DFT results

Compound  Symmetry  Method  Remark  Result
orthorhombic samarium plutonium nitride Sm2PuN4  Pbam, orthorhombic  DFT (r2SCAN)  -  unit-cell volume 205.9 Å³; number of formula units Z 2
orthorhombic yttrium cobalt germanide Y2Co5Ge4  Fmmm, orthorhombic  DFT (r2SCAN)  -  unit-cell volume 691.2 Å³; number of atoms in the cell 44
orthorhombic Ta-W compound Ta3W13  Amm2, orthorhombic  DFT (r2SCAN)  -  unit-cell volume 518.7 Å³; number of atoms in the cell 32
monoclinic tantalum platinum nickel silicide TaPtNi2Si4  Pm, monoclinic  DFT-PBEsol  -  unit-cell volume 107.0 Å³; number of formula units Z 1; volume per atom 13.38 Å³
tetragonal potassium lithium sulfide K2Li4S3  I4/mmm, tetragonal  DFT (r2SCAN)  -  unit-cell volume 349.7 Å³; number of atoms in the cell 18; volume per atom 19.43 Å³
tetragonal yttrium platinum silicide Y2Pt5Si2  P4/mmm, tetragonal  PET-OMat-S (machine-learned potential)  -  unit-cell volume (9 atoms) 156.6 Å³; volume per atom 17.40 Å³
tetragonal Li-Mg-Hg compound Li2MgHg3  P4/mmm, tetragonal  DFT (r2SCAN)  -  unit-cell volume 112.6 Å³; number of formula units Z 1
Zn3AsClI2  Pm  PET-OMAD-S+D3(BJ) (machine-learned potential)  -  unit-cell volume (Z = 1) 186.9 Å³
monoclinic BiSb3Se4Te2  Pm, monoclinic  r2SCAN+D3(BJ)  -  unit-cell volume 294.6 Å³; number of atoms in the cell 10
rhombohedral Pt-Cu-Be compound PtCuBe4  R3m, rhombohedral  DFT (r2SCAN)  -  unit-cell volume (hexagonal axes) 175.0 Å³; number of formula units Z 3
orthorhombic barium strontium zirconium oxide Ba3SrZr2O8  Amm2, orthorhombic  DFT-PBEsol  -  unit-cell volume 455.2 Å³; number of atoms in the cell 28
tetragonal Ta-W compound Ta3W  P4/mmm, tetragonal  PET-MAD-S 1.6 (machine-learned potential)  -  unit-cell volume (Z = 1) 69.75 Å³
monoclinic Al5Sb3As2  Cm, monoclinic  DFT-PBEsol  -  unit-cell volume 529.6 Å³; number of formula units Z 2
rhombohedral manganese iron sulfide MnFe2S4  R3m, rhombohedral  r2SCAN+rVV10  -  unit-cell volume (hexagonal axes) 744.7 Å³; number of formula units Z 6
Mg2CdZn3Te6  P3m1  DFT (r2SCAN)  -  unit-cell volume 376.6 Å³; number of atoms in the cell 12; volume per atom 31.38 Å³
YbIn3  Pm-3m  r2SCAN+D3  -  unit-cell volume (Z = 1) 95.36 Å³
trigonal In4P3Sb  P3m1, trigonal  optB88-vdW  -  unit-cell volume 234.5 Å³; number of formula units Z 1
hexagonal V-Ga compound VGa2  P6222, hexagonal  MACE-MPA-0 (machine-learned potential)  -  unit-cell volume 135.4 Å³; number of atoms in the cell 9
monoclinic rubidium silver oxide RbAgO2  C2/c, monoclinic  SevenNet-l3i5+D3(BJ) (machine-learned potential)  -  unit-cell volume (16 atoms) 353.0 Å³
I4BrCl  C2  PET-OMat-S+D3(BJ) (machine-learned potential)  doubtful: it relaxed to a cell whose proportions differ from the given one's by over 8%  unit-cell volume (24 atoms) 919.8 Å³
orthorhombic Ta-Ni compound TaNi5  Cmmm, orthorhombic  r2SCAN+rVV10  -  unit-cell volume (Z = 2) 136.3 Å³; volume per atom 11.36 Å³
LiCl  P63mc  PBE+D3  -  unit-cell volume (4 atoms) 80.87 Å³; volume per atom 20.22 Å³
monoclinic Pb-Sn compound Pb7Sn3  C2/m, monoclinic  SevenNet-0 (machine-learned potential)  -  unit-cell volume 616.8 Å³; number of formula units Z 2; volume per atom 30.84 Å³
hexagonal Mg2AsTe2  P63/mmc, hexagonal  DFT-PBEsol  -  unit-cell volume (10 atoms) 247.5 Å³
hexagonal Pt-Pd compound PtPd3  P-6m2, hexagonal  DFT-PBEsol  -  unit-cell volume (Z = 1) 58.73 Å³; volume per atom 14.68 Å³
trigonal cadmium mercury selenide CdHgSe2  P3m1, trigonal  DFT-PBEsol  -  unit-cell volume 114.6 Å³; number of formula units Z 1; volume per atom 28.66 Å³
rhombohedral ordered Ga1.5Al0.5O3  R-3, rhombohedral  hybrid DFT (HSE06)  -  unit-cell volume (hexagonal axes) 559.8 Å³; number of atoms in the cell 60
orthorhombic potassium lithium bismuth arsenide K2Li4BiAs  Pmm2, orthorhombic  Hartree-Fock  -  unit-cell volume 229.1 Å³; number of atoms in the cell 8
rhombohedral rubidium lanthanum fluoride RbLaF4  R-3m, rhombohedral  optB88-vdW  -  unit-cell volume (hexagonal axes, 18 atoms) 344.2 Å³
rhombohedral Ti-W-Al compound Ti3W3Al2  R32, rhombohedral  PET-OMat-S (machine-learned potential)  -  unit-cell volume (hexagonal axes, 24 atoms) 382.7 Å³
triclinic lithium cadmium tantalum oxide Li3CdTaO5  P-1, triclinic  r2SCAN+rVV10  -  unit-cell volume 207.2 Å³; number of formula units Z 2
monoclinic HfZr3Nb2C3N3  Pm, monoclinic  DFT-PBE  -  unit-cell volume 144.6 Å³; number of atoms in the cell 12; volume per atom 12.05 Å³